1. NiMn2O8 [P-3]: r2SCAN+U+rVV10 E above hull 381 meV per atom, density ρ 3.44 g/cm^3
2. TlNiPdF5 [Imma]: r2SCAN+U E above hull 13 meV per atom, density ρ 6.42 g/cm^3, formation energy per atom including spin-orbit coupling -1.885 eV per atom